First-principles data

| Formula | Space group | System | Method | Migration barrier for interstitial Cu along the easiest path, by HSE06 [eV] |
|---|---|---|---|---|
| Ca2TaMoO6 | P21/c | ion: Cu, by: interstitial, directions: 1 | a search for hops corrected in HSE06 (with a learned potential, which alone relaxed some or all structures) | 0.581 |